Compound  Space group  Theory  Birefringence in HSE06  Refractive index in HSE06
GaCdAsS  Pmn2₁  HSE06, on the structure from r2SCAN+rVV10, of the electrons alone, at long wavelengths  0.113  2.745